Calculated properties

At the r²SCAN+U level, Na3CoO3 (space group P-1) shows a critical temperature for antiferromagnetic order of 17 K, a mean-field transition temperature T_MF of 137 K, a Weiss temperature θ_W of 111 K, a spin-wave bandwidth of 34 meV, a maximum spin-wave velocity of 1.4 km s⁻¹ and a lowest spin-wave speed c_min of 0.28 km s⁻¹.

According to DFT-LDA, Cu2TiBr6 (space group R-3) (remark: doubtful: it includes the strain energy of another functional's geometry) has a ΔH_f of -0.99 eV atom⁻¹.